DFT results

Calculations on Va_Bi in Aurivillius-phase Bi2W2O9 [Pbcn] with DFT-HSE06 (remark: further charges may be stable) yield a transition level above valence band (+3/+2) of 0.74 eV, a transition level below conduction band (+3/+2) of 2.83 eV, a transition level above valence band (+2/+1) of 0.92 eV, a transition level below conduction band (+2/+1) of 2.65 eV, a transition level above valence band (+1/-3) of 1.38 eV and a transition level below conduction band (+1/-3) of 2.19 eV.